Computed values

## Y5Sn3S (P63/mcm)
DFT-r2SCAN results
E_hull: 0.0 meV per atom
atomization energy per atom: 4.98 eV atom⁻¹
density of states at the Fermi level: 0.47 per eV per atom
γ_band: 9.90 mJ/(mol K²)
crystal density: 5.86 g/cc
energy of formation including the spin-orbit interaction: -1.275 eV atom⁻¹

## Y2Sc4Au3C3 (C2/c)
DFT-r2SCAN results
E_hull: 51 meV per atom
atomization energy per atom: 5.50 eV atom⁻¹
density of states at the Fermi level: 0.57 per eV per atom
γ_band: 16.2 mJ/(mol K²)
crystal density: 7.71 g/cc
energy of formation including the spin-orbit interaction: -0.722 eV atom⁻¹